Computed values

* HfSiO4 in Pmn21, (100) surface, 7.5 Å film: revPBE surface ionization potential (IP) 5.9 eV
* ilmenite NaBiO$_{3}$ in R$\bar{3}$, rhombohedral: r2SCAN, with polar phonons by Feynman's polaron large-polaron mass m$_{pol}$ (electrons) 0.514 m_0
* bcc Na: GGA-PBEsol λ$_{e}$-ph 0.182, mean free path l$_{e}$ of conduction electrons at 300 K 38.99 nm [measured: electron–phonon coupling constant 0.16 (recommended thermodynamic lambda)]
* TlBiTe2 in R-3m, no spin: r2SCAN+rVV10 compression modulus 35 GPa